First-principles data

Calculations on MoO₃ in No. 40 with PBE+D3(BJ) yield a unit-cell volume (16 atoms) of 246.6 Å³ and a volume per atom of 15.42 Å³.
Calculations on Li3ScF6 in P-3c1 with r²SCAN0 yield a unit-cell volume of 609.0 Å³ and a number of atoms in the cell of 60.
With r2SCAN, we obtain for CuAl in Pm-3m a unit-cell volume of 25.84 Å³, a number of atoms in the cell of 2 and a volume per atom of 12.92 Å³.
With SCAN, we obtain for InKS₂ in No. 160 a unit-cell volume (hexagonal axes) of 286.7 Å³ and a number of formula units Z of 3.
With PET-OMat-S (machine-learned potential), we obtain for Y₂SeS₂ in No. 15 a unit-cell volume of 546.0 Å³ and a number of formula units Z of 4.
Calculations on FeCs₂Se₂O₆ in No. 166 with r2SCAN yield a unit-cell volume (hexagonal axes, Z = 3) of 582.2 Å³.
With r²SCAN+SOC, we obtain for CsRbAlGaS4 in C2 a unit-cell volume of 482.9 Å³, a number of formula units Z of 2 and a volume per atom of 30.18 Å³.
Calculations on TiLa₂FeO₆ in No. 14 with SevenNet-l3i5 (machine-learned potential) yield a unit-cell volume (Z = 2) of 256.1 Å³.
Calculations on Ni5Cu3 in Cmmm with PBEsol yield a unit-cell volume of 170.9 Å³ and a number of formula units Z of 2.
With r²SCAN+U, we obtain for Cr₆NiMgLi₆O₁₄ in No. 148 a unit-cell volume (hexagonal axes) of 738.4 Å³ and a number of formula units Z of 3.
With PBE+D3(BJ), we obtain for GaAgSSe in No. 156 a unit-cell volume of 188.3 Å³, a number of atoms in the cell of 8 and a volume per atom of 23.54 Å³.
Calculations on HgBaS₂ in No. 26 with PBE yield a unit-cell volume of 462.7 Å³ and a number of atoms in the cell of 16.
Calculations on InTaRu₂ in No. 225 with r2SCAN yield a unit-cell volume of 253.6 Å³, a number of formula units Z of 4 and a volume per atom of 15.85 Å³.
With PBE, we obtain for TiNa₂Cs₃As₃ in No. 12 a unit-cell volume of 1225 Å³ and a number of atoms in the cell of 36.
With PBEsol, we obtain for AlSc₂YN₄ in No. 12 a unit-cell volume (Z = 2) of 182.1 Å³.
With r2SCAN, we obtain for Li2Mg2HfO5 in C2/m a unit-cell volume (20 atoms) of 194.6 Å³.